{"compound": "C3 Si1 Zr4", "space_group": "P63/mmc", "method": "r2SCAN", "cell volume V [Å³]": 234.9, "number of atoms in the cell": 16, "volume per atom [Å³]": 14.68}
{"compound": "Cd1 I2 O6", "space_group": "I-4", "method": "r2SCAN+rVV10", "cell volume (Z = 4) [Å³]": 552.2}